Computed values

Compound; Symmetry; Method; Result
Pb2TiSnO6; Pmm2, no. 25; LDA+U; "cell volume 128.1 Å³; number of atoms in the cell 10"
LuNbO4; P21, no. 4; SCAN; "cell volume 139.2 Å³; number of atoms in the cell 12; volume per atom 11.60 Å³"
NbGeSb; P4/nmm; PET-OMat-S (machine-learned potential); cell volume (Z = 2) 117.1 Å³
TaNb7; Immm; r²SCAN; "cell volume 288.3 Å³; number of atoms in the cell 16"
Hf5Pd; Cmmm; vdW-DF2; "cell volume 265.0 Å³; number of formula units Z 2"
In2GaAlN4; P-42m, no. 111; MACE-MPA-0 (machine-learned potential); cell volume (8 atoms) 106.6 Å³
MoCoCu2; Amm2, no. 38; SevenNet-0 (machine-learned potential); cell volume (16 atoms) 201.3 Å³
BaSe3; Cmcm, no. 63; HSE06; "cell volume (Z = 4) 550.1 Å³; volume per atom 34.38 Å³"
PtPdNi2Ge4; Pm, no. 6; MACE-MPA-0 (machine-learned potential); cell volume (8 atoms) 122.4 Å³
Pt2Pd3Li; P4/mmm, no. 123; SevenNet-0 (machine-learned potential); cell volume (6 atoms) 87.57 Å³
MgGa2S3Se; P1, no. 1; LDA; cell volume (7 atoms) 153.3 Å³
Sc3CrO6; R-3, no. 148; r2SCAN+U; "cell volume (hexagonal axes, Z = 6) 681.6 Å³; volume per atom 11.36 Å³"
WMoVS6; Cm; rev-vdW-DF2; "cell volume 313.1 Å³; number of atoms in the cell 18"
TaMo; Fd-3m, no. 227; PET-OMat-S (machine-learned potential); cell volume (16 atoms) 270.0 Å³
Zn4TaNbN6; C2, no. 5; HISS; "cell volume 294.3 Å³; number of atoms in the cell 24"
KCuZnS2; I-4m2, no. 119; r2SCAN+rVV10; "cell volume 195.0 Å³; number of formula units Z 2; volume per atom 19.50 Å³"
K3Na12I5F10; P4/mmm, no. 123; r²SCAN; "cell volume 634.5 Å³; number of formula units Z 1; volume per atom 21.15 Å³"
Y3Cu2Au; P4/mmm; PET-MAD-S 1.6 (machine-learned potential); "cell volume 129.7 Å³; number of formula units Z 1"
Ti3CuRh2; P4/mmm, no. 123; BEEF-vdW; cell volume (6 atoms) 89.83 Å³
B3Sb2P; Cmc21, no. 36; r2SCAN+D3(BJ); cell volume (Z = 4) 369.9 Å³
Dy2CoAs2; P63/mmc, no. 194; r²SCAN; "cell volume 204.3 Å³; number of formula units Z 2; volume per atom 20.43 Å³"
InAl5As6; C222, no. 21; PET-OMAD-S (machine-learned potential); "cell volume 568.5 Å³; number of formula units Z 2"
HfAgIn; P63/mmc, no. 194; PBEsol; "cell volume 117.2 Å³; number of atoms in the cell 6; volume per atom 19.53 Å³"
BaLaGaO4; I4mm, no. 107; PBE; "cell volume (14 atoms) 205.0 Å³; volume per atom 14.64 Å³"
Bi2PtO4; P-1, no. 2; r2SCAN+D4; "cell volume (7 atoms) 104.6 Å³; volume per atom 14.94 Å³"
scheelite-type SrMoO4; -; r2SCAN+D4; "cell volume 347.3 Å³; number of atoms in the cell 24; volume per atom 14.47 Å³"
Hf6Zn7; R-3m, no. 166; PBEsol; "cell volume (hexagonal axes) 655.1 Å³; number of atoms in the cell 39; volume per atom 16.80 Å³"
Tl2(C3H6)(B12H12); R3, no. 146; r2SCAN+rVV10; "cell volume (hexagonal axes) 980.7 Å³; number of formula units Z 3"
YW2Fe10; Immm, no. 71; r²SCAN; "cell volume (26 atoms) 355.7 Å³; volume per atom 13.68 Å³"
TiFePt2; Fmmm, no. 69; BEEF-vdW; cell volume (16 atoms) 236.1 Å³
Mg2CdZnTe4; Amm2, no. 38; PET-OMAD-S+D3(BJ) (machine-learned potential); "cell volume 495.2 Å³; number of formula units Z 2"
C9H14O2; P21; r2SCAN+rVV10; cell volume (50 atoms) 396.0 Å³